We ran DFT-r2SCAN on Al14GaGe [Amm2] and found that its volume-normalized absorption cross section of a small nanosphere in water (400–700 nm) is 2.0 μm²/μm³ and its volume-normalized absorption cross section of a small nanosphere in water (700–1350 nm) is 0.60 μm²/μm³.
We ran DFT-r2SCAN on PdRh9Mo2 [P4/mmm] and found that its average volume of molybdenum atoms by Bader partitioning is 12.3 Å3, its average volume of rhodium atoms by Bader partitioning is 14.4 Å3 and its average volume of palladium atoms by Bader partitioning is 14.5 Å3.
We ran DFT-r2SCAN on FeNiIr6 [P4/mmm] and found that its volume scaling exponent of the magnetic moment is 1.70 and its inverse volume compressibility is 310 GPa.
We ran r2SCAN+rVV10 on the SiO2 (110) [I-42d]/Sc2O3 (100) [Ia-3] interface, coincidence cell 3 and found that its minimum interfacial distance is 1.63 Å.
When Cr3Sn2Se8 [C2/m] (at 300 K) is calculated with DFT-r2SCAN, the median mean free path (MFP) of heat-conducting phonons is 39 nm, the median heat-carrier speed is 2.0 km s⁻¹ and the τ_median of heat-conducting phonons is 18 ps.
We ran MS0 on SnBa2F6 [Immm] and found that its formation enthalpy is -3.3 eV/atom.
We ran r2SCAN+U on V6Fe4Cu3O24 [P1] and found that its electron effective mass mn* (density of states) is 11 mₑ, its effective DOS Nc (T = 300 K) is 8.9e+20 per cm³, its spacing of the two lowest conduction bands in the spin channel of the CBM is 0.16 eV, its separation between the spin-up and spin-down conduction band minima is 0.19 eV, its effective mass of holes is 19 mₑ and its hole DOS effective mass is 10 mₑ.
We ran PBEsol+U on SnTa3(PO4)6 [R3] and found that its C11 is 140 GPa, its C12 is 33.2 GPa, its C13 is 48.3 GPa, its C33 is 65.7 GPa, its C44 is 44.3 GPa and its C14 is -9.5 GPa.
When Ga4ScY [F-43m] is calculated with DFT-r2SCAN, the λ at the reflectance dip is 620 nm and the reflectance at the dip minimum is 57 %.
When Zn2CdTeIBr3 [Imm2] (gap: G0W0, wavelength: 193, period: 100, width: 30, height: 150) is calculated with Meep, on r2SCAN with the gap of G0W0@r2SCAN, the wire-grid polarizer extinction ratio at 193 nm is 34.8 dB and the wire-grid transmittance T at λ = 193 nm is 24 %.
We ran DFT-r2SCAN on KMgN2H3 [Pnma] and found that its B/G ratio is 1.49, its speed of sound (longitudinal) is 4.49 km s⁻¹, its sound velocity vT (shear mode) is 2.67 km s⁻¹, its mean sound velocity vm is 2.95 km s⁻¹, its Debye temp. is 384 K and its minimum lattice thermal conductivity is 1.0 W/m·K.
We ran SevenNet-0 (machine-learned potential) on AgNi2S4 [Fd-3m] and found that its isotropic shear modulus μ (Hill approximation) is 19.33 GPa, its Young's modulus (Voigt–Reuss–Hill average) is 54.31 GPa, its elastic stiffness coefficient c11 is 110.0 GPa, its elastic stiffness coefficient c12 is 87.56 GPa, its elastic stiffness coefficient c44 is 27.82 GPa and its Poisson's ratio from the Hill-averaged bulk and shear moduli is 0.405.